DFT results

At the r2SCAN meta-GGA level, orthorhombic NbW₅ (Cmmm) shows a Nb-4d N(E_F) per eV per Nb atom of 0.26 and a W-5d N(E_F) per eV per W atom of 0.28.

According to r2SCAN meta-GGA, orthorhombic La₄CuGe₃ (Pmm2) has a La-5d N(E_F) per eV per La atom of 0.69, a La-4f N(E_F) per eV per La atom of 0.065, a Cu-3d N(E_F) per eV per Cu atom of 0.082, a Ge-4s N(E_F) per eV per Ge atom of 0.019 and a Ge-4p N(E_F) per eV per Ge atom of 0.22.

At the r2SCAN meta-GGA level, monoclinic V₄W₂C₃As₃ (C2/c) shows a V-3d N(E_F) per eV per V atom of 1.12, a W-5d N(E_F) per eV per W atom of 0.55, a C-2p N(E_F) per eV per C atom of 0.067, an As-4s N(E_F) per eV per As atom of 0.014 and an As-4p N(E_F) per eV per As atom of 0.16.

At the r2SCAN meta-GGA level, Sr2Ni5Sn4 (C2/m) shows a Sr-4d N(E_F) per eV per Sr atom of 0.32, a Ni-3d N(E_F) per eV per Ni atom of 0.52, a Sn-5s N(E_F) per eV per Sn atom of 0.039 and a Sn-5p N(E_F) per eV per Sn atom of 0.34.